Simulation summary

PBEsol gives BaCaMnO4 (I4mm) a unit-cell volume of 180.3 Å³ and a number of formula units Z of 2.
SevenNet-l3i5 (machine-learned potential) predicts that LuAlNb2O8 (Cm) has a unit-cell volume (24 atoms) of 330.1 Å³.
r2SCAN predicts that SrSn2Sb2 (C2/m) has a unit-cell volume (10 atoms) of 328.1 Å³.
MACE-MPA-0 (machine-learned potential) predicts that Sn2Si3C5 (R3m) has a unit-cell volume (hexagonal axes, 30 atoms) of 404.7 Å³.
HSE06 gives Ba2ZnSb2 (Cmc21) a unit-cell volume of 732.3 Å³, a number of formula units Z of 4 and a volume per atom of 36.62 Å³.
PBE+U predicts that RbCr2Mn2O8 (C2/m) has a unit-cell volume (26 atoms) of 298.7 Å³ and a volume per atom of 11.49 Å³.
PET-OMAD-S (machine-learned potential) gives HfVWC2 (R3m) a unit-cell volume (hexagonal axes, Z = 3) of 176.9 Å³.
r2SCAN predicts that Au9Cu2Ag (Cmmm) has a unit-cell volume (Z = 2) of 397.5 Å³.
HSE06+D3 gives KNb3O6(SeO3)2 (R-3m) a unit-cell volume (hexagonal axes, Z = 3) of 777.1 Å³.
r2SCAN predicts that ZnCoFe4O8 (F-43m) has a unit-cell volume of 595.3 Å³ and a number of formula units Z of 4.
r²SCAN+D3(BJ) predicts that HfTiSe4 (C2/m) has a unit-cell volume of 283.0 Å³ and a number of atoms in the cell of 12.
r²SCAN+rVV10 gives C4H7CuNO5 (P21/c) a unit-cell volume (72 atoms) of 648.0 Å³.
HSEsol gives L12 FeNi3 a unit-cell volume (4 atoms) of 43.40 Å³.
r²SCAN+rVV10 predicts that TiTaN (P3m1) has a unit-cell volume (3 atoms) of 38.10 Å³.
HSEsol predicts that GeTe2 (I-42d) has a unit-cell volume (Z = 4) of 402.0 Å³ and a volume per atom of 33.50 Å³.
PBEsol gives Ca3ReH7 (P63/mmc) a unit-cell volume of 277.5 Å³ and a number of formula units Z of 2.